ScPtBi (F$\bar{4}$3m) / r2SCAN / bulk modulus K: 109 GPa